First-principles data

Calculations on Ba5Sn2Sb6 (space group Pbam) with r²SCAN+rVV10 yield an energy above the convex hull of 0.0 meV/atom, an atomization energy per atom of 3.67 eV atom⁻¹, a mass per unit volume of 5.49 g/cm^3 and a formation energy with SOC of -0.993 eV atom⁻¹.